First-principles data

formula  space group  system  functional  binding energy of one added H atom [eV]  volume that one added H atom takes up [Å³]  change of the cell's net moment with one H atom added [μB]
hexagonal Sr2Pt7Ga12  P-6  H_i center  r²SCAN  -0.18  4.8  0.00
monoclinic Lu4ZrN4  C2/m  H_i center  r²SCAN  0.72  -1.0  0.00